NbNi2TeSe [Pnma] was studied in r2SCAN+rVV10, where its bulk resistivity times mean free path along the axis where the product is largest equals 315 ×10⁻¹⁶ Ω m².
Ir2HfAl [I4/mmm] was studied in r2SCAN meta-GGA, where its bulk resistivity times mean free path along the axis where the product is largest equals 250 ×10⁻¹⁶ Ω m².